Calculated properties

Cd1 Hg2 S2 Se1 (100) surface in Cmc2_1, No. 36, top layer HgS, then CdSe, from the bulk band edges by DFT-HSE06 → valence band maximum below the vacuum level 5.5 eV
Ge1 O4 Ti1 (101) surface in I-4m2, No. 119, top layer O, then Ti, from the bulk band edges by DFT-r2SCAN → valence band maximum below the vacuum level 7.4 eV
In1 Ir2 Nb2 Sb1 (101) surface in I-42d, No. 122, top layer half a plane of Ir, then NbSb, from the bulk band edges by DFT-r2SCAN → valence band maximum below the vacuum level 4.4 eV
K1 P2 Rb1 Zn2 (11-20) surface in P-3m1, No. 164, t_film = 4.0 Å by HSE12 → valence band maximum below the vacuum level 3.6 eV
Pb3 Sn1 Te4 (001) surface in P4/mmm, No. 123, top layer SnTe, then PbTe, from the bulk band edges by r2SCAN+rVV10 → valence band maximum below the vacuum level 4.5 eV
antiperovskite Sr3BiN (210) surface, top layer half a plane of SrBi, then Sr2N, from the bulk band edges by r2SCAN+rVV10 → valence band maximum below the vacuum level 2.7 eV
N4 P2 Zn1 (11-20) surface in R-3, No. 148, top layer ZnP2, then 6 N, from the bulk band edges by DFT-r2SCAN → valence band maximum below the vacuum level 6.5 eV
Ba1 F4 Mg1, (010) film, ca. 7 Å thick, outermost fluorine exchanged for hydrogen by HISS → valence band maximum below the vacuum level 6.6 eV